Calculated properties

Ag2BiGaS4 (Pmn21) by r2SCAN meta-GGA -> principal EFG component Vzz at the Ga site 3.17 ×10²¹ V/m², quadrupole asymmetry parameter for gallium 0.98, Ga quadrupolar coupling magnitude 13.1 MHz, highest nuclear quadrupole resonance frequency of gallium 7.53 MHz
scandium nickel iridium silicide ScNiIrSi₂ (#119) by r2SCAN meta-GGA -> principal EFG component Vzz at the Sc site -0.17 ×10²¹ V/m², quadrupole asymmetry parameter for scandium 0.14, Sc quadrupolar coupling magnitude 0.912 MHz, highest nuclear quadrupole resonance frequency of scandium 0.195 MHz, principal EFG component Vzz at the Ni site -0.51 ×10²¹ V/m²
GeV(BO₃)₂ (#148) by r2SCAN+U -> principal EFG component Vzz at the Ge site -0.25 ×10²¹ V/m², quadrupole asymmetry parameter for germanium 0.02, Ge quadrupolar coupling magnitude 1.21 MHz, highest nuclear quadrupole resonance frequency of germanium 0.201 MHz, principal EFG component Vzz at the V site -1.35 ×10²¹ V/m², quadrupole asymmetry parameter for vanadium 0.01
Ba₂Co₄O₇Cl (#2) by r2SCAN+U -> principal EFG component Vzz at the Cl site -0.79 ×10²¹ V/m², quadrupole asymmetry parameter for chlorine 0.01, Cl quadrupolar coupling magnitude 1.55 MHz, highest nuclear quadrupole resonance frequency of chlorine 0.776 MHz
intermetallic Ag₆AuZn₂ (#12) by r2SCAN meta-GGA -> principal EFG component Vzz at the Zn site 2.15 ×10²¹ V/m², quadrupole asymmetry parameter for zinc 0.34, Zn quadrupolar coupling magnitude 6.34 MHz, highest nuclear quadrupole resonance frequency of zinc 1.86 MHz
CsNdTa2O7 (P4/mmm) by r2SCAN meta-GGA -> principal EFG component Vzz at the Cs site 2.05 ×10²¹ V/m², quadrupole asymmetry parameter for cesium 0.00, Cs quadrupolar coupling magnitude 0.170 MHz, highest nuclear quadrupole resonance frequency of cesium 0.036 MHz, principal EFG component Vzz at the Ta site -17.0 ×10²¹ V/m², quadrupole asymmetry parameter for tantalum 0.00
Mg5Zn2 (C2/c) by r2SCAN meta-GGA -> principal EFG component Vzz at the Zn site -2.73 ×10²¹ V/m², quadrupole asymmetry parameter for zinc 0.32, Zn quadrupolar coupling magnitude 8.04 MHz, highest nuclear quadrupole resonance frequency of zinc 2.37 MHz
intermetallic Cu₅AgAu₄ (#123) by r2SCAN meta-GGA -> principal EFG component Vzz at the Ag site 1.83 ×10²¹ V/m², quadrupole asymmetry parameter for silver 0.00